Within r2SCAN, Y$_{3}$Mg$_{3}$RhIrCu in P-6 is found to have an electrons per atom (filled shells, Y 4d) of 2.2, a band centre from the Fermi level (filled shells, Y 4d) of -2.23 eV, an electrons per atom (filled shells, Rh 4d) of 8.6, a band centre from the Fermi level (filled shells, Rh 4d) of -2.26 eV, an electrons per atom (filled shells, Ir 5d) of 8.3 and a band centre from the Fermi level (filled shells, Ir 5d) of -2.50 eV.